Simulation summary

1. Sr2VIrO6 in C2/m: DFT (r2SCAN) magnetic moment per formula unit 0.00 μB